{"compound": "Bi4Te2O9Br2", "space_group": "P4mm", "method": "r2SCAN+rVV10", "hole eff. mass (ab plane) [m_0]": 1.1, "hole eff. mass (c direction) [m_0]": 3.2}
{"compound": "Lu2MgO4", "space_group": "Fd-3m", "method": "TASK", "electron band mass [m_0]": 0.61}